First-principles data

- calcium scandium platinum arsenide (Ca$_{2}$ScPt$_{7}$As$_{3}$) (space group I-4m2, no. 119), (001) surface plane: RPBE (remark: on the Ca side of (001), next to Ca and Pt, at a higher saddle than the lowest, with the bond at 1.47 Å) O$_{2}$ dissociation TS energy (RPBE) -1.95 eV